formula	symmetry	method	result
Ag2CdSiO4	No. 121	N12	conventional cell volume (16 atoms) 224.0 Å³
MnFeNi	P3m1	PBE	conventional cell volume 32.03 Å³; number of atoms in the cell 3
α-V2O5	-	PBEsol	conventional cell volume 177.9 Å³; number of atoms in the cell 14; volume per atom 12.71 Å³
Sc2Se2Te	No. 71	LAK	volume of the unit cell 282.5 Å³; number of atoms in the cell 10; volume per atom 28.25 Å³
Mg36TcIr17	No. 123	r2SCAN	volume of the conventional unit cell (Z = 1) 899.1 Å³; volume per atom 16.65 Å³
RaSeCl	No. 71	r²SCAN+rVV10	volume of the conventional unit cell 433.0 Å³; number of atoms in the cell 12
simple cubic Si	-	PBE	unit cell volume (1 atom) 16.19 Å³
NaLiNb2O6	No. 146	PBE	unit-cell volume (hexagonal axes) 352.8 Å³; number of formula units Z 3
Ba3SrTaNbO9	No. 156	LDA	unit cell volume 223.2 Å³; number of formula units Z 1
cubic RuO4	-	r²SCAN+D3(BJ)	unit-cell volume 580.2 Å³; number of atoms in the cell 40; volume per atom 14.51 Å³
Sc3TeSe2	No. 164	PBE+D3(BJ)	unit cell volume 280.3 Å³; number of atoms in the cell 12
CaPb2	No. 194	r2SCAN	unit cell volume (6 atoms) 193.1 Å³